Computed values

At the PBEsol+DMFT level, the (100) face of BaCoSi<sub>2</sub> in Pmmn (film 3.9 angstroms in thickness) shows a Sommerfeld coefficient γ of 11.852 mJ/(mol K²). According to PBEsol+DMFT, the (010) face of PtNi<sub>3</sub> in C2/m (film 5.2 angstroms in thickness) has a Sommerfeld coefficient γ of 85.32 mJ/(mol K²). According to PBEsol+DMFT, WMoIrPt in Pmmm has a Sommerfeld coefficient γ of 5.904 mJ/(mol K²). According to PBEsol+DMFT, Hf3TiC2N2 in Cmmm has a Sommerfeld coefficient γ of 5.720 mJ/(mol K²).